Computed values

When Mo2C8O2NCl4 (space group Amm2) (wavelength: 633, thickness: 10) is calculated with GGA-PBEsol, the least plasma energy over polarisations is 0.11 eV, the ratio of the second-greatest to the greatest of the three principal plasma energies is 0.42, the width of the clear window above the lowest plasmon is 0.53 eV, the reflectance at 633 nm is 37 %, the plasmonic quality −ε1/ε2 at 633 nm is 0.00 and the lightness L* is 59.
When CaBi3O6 (space group R-3) is calculated with r2SCAN meta-GGA, the least plasma energy over polarisations is 1.04 eV, the ratio of the second-greatest to the greatest of the three principal plasma energies is 0.24, the share of sunlight that a flat surface absorbs is 74 %, the transmittance of daylight through a film 10 nm thick is 83 %, the plasmonic quality −ε1/ε2 at 633 nm is 0.00 and the reflectance at 633 nm is 15 %.